{"compound": "CsNaTcCl6", "space_group": "P-31c", "method": "r²SCAN+rVV10", "m_e* (∥ ab) [m₀]": 12}
{"compound": "In4SnSe7", "space_group": "Pmn21", "method": "r²SCAN+rVV10", "conduction-band effective mass along b [m₀]": 0.52, "electron effective mass along the c axis [m₀]": 0.75, "conduction-band effective mass along a [m₀]": 2.3}
{"compound": "LiCmOSe", "space_group": "P4/nmm", "method": "r²SCAN", "m_e* (∥ ab) [m₀]": 0.29, "electron effective mass along the c axis [m₀]": 0.91}
{"compound": "TlFeBr4", "space_group": "Pnna", "method": "r²SCAN+U+rVV10", "conduction-band effective mass along a [m₀]": 11, "electron effective mass along the c axis [m₀]": 14}